## low quartz (silica), complex of P replacing Si and Mg replacing Si
HSE06 results
binding energy (positive if they attract) (Fermi level at mid-gap): 2.74 eV

## beta-gallium oxide (space group C2/m), complex of S replacing O and C replacing O
r2SCAN results
remark: C_O–S_O(+6) may not be converged; the host may rearrange around C_O–S_O(+6)
binding energy (positive if they attract) (C_O(+4) + S_O(+2) → C_O–S_O(+6)): -1.03 eV

## m-zirconia, complex of Si replacing Zr and Ga replacing Zr
PBE0 results
remark: the host may rearrange around Ga_Zr–Si_Zr(+2); the host may rearrange around Ga_Zr(+1); a level of Ga_Zr–Si_Zr may be missing
binding energy (positive if they attract) (Ga_Zr(+1) + Si_Zr(+1) → Ga_Zr–Si_Zr(+2)): 0.63 eV

## cubic indium oxide, complex of an In vacancy and W replacing In
HSE06 results
binding energy (positive if they attract) (W_In(+3) + v_In(-3) → W_In–v_In(0)): 3.89 eV